{"formula": "MgGeP2", "sg": "Pna21", "xc": "DFT-HSE06", "calculated band gap Eg [eV]": 2.1, "experimental value": "MgGeP2 (sphalerite, F-43m): band gap 2.0 eV"}